Calculated properties

formula, symmetry, theory, result
K₂MnTe₂, Ibam, r²SCAN+rVV10 shifted to the HSE06 gap, RI at 589 nm (along a) 2.23; refractive index along the b axis at 589 nm 2.24; real part of the refractive index for E ∥ c at 589 nm 2.37
Gd₂SCl₄, C2/c, r²SCAN shifted to the HSE06 gap, "refractive index along the b axis at 589 nm 2.02; refractive index (589 nm, nearly ⊥ bc plane) 2.04; refractive index (589 nm, 4° from c) 2.08"
Ca₄O₃F₂, C2/m, r²SCAN shifted to the HSE06 gap, "index of refraction at 59° to the a-axis for a wavelength of 589 nm 1.67; refractive index (589 nm, 25° from c) 1.69; refractive index along the b axis at 589 nm 1.70"
TlInNpCl₆, P4₂nm, r²SCAN+rVV10 shifted to the HSE06 gap, n(E ⊥ c) at 589 nm 2.05; real part of the refractive index for E ∥ c at 589 nm 2.10